Simulation summary

Within r2SCAN, monoclinic Zr$_{6}$Ni$_{2}$N (C2/m, No. 12) is found to have a G-modulus of 54 GPa and a Young's modulus of 142 GPa.
rhombohedral Na$_{2}$YScSe$_{4}$ (R-3m, No. 166) was studied in r2SCAN, where its G-modulus equals 30 GPa and its Young's modulus equals 73 GPa.
Within r2SCAN, Er$_{2}$Ru$_{2}$O$_{7}$ pyrochlore is found to have a G-modulus of 100 GPa, a Young's modulus of 260 GPa, a Poisson's ratio of 0.30, a D$_{calc}$ of 8.41 g/cm^3, a bulk modulus B of 216 GPa and a universal anisotropy index (5G_V/G$_{R}$ + K$_{V}$/K$_{R}$ − 6) of 0.01.
Within r2SCAN, rhombohedral K$_{2}$PbCr$_{2}$O$_{8}$ (R-3m, No. 166) is found to have a G-modulus of 19.9 GPa, a Young's modulus of 52.1 GPa, a Poisson's ratio of 0.31, a D$_{calc}$ of 4.40 g/cm^3, a bulk modulus B of 45.8 GPa and a universal anisotropy index (5G_V/G$_{R}$ + K$_{V}$/K$_{R}$ − 6) of 0.17.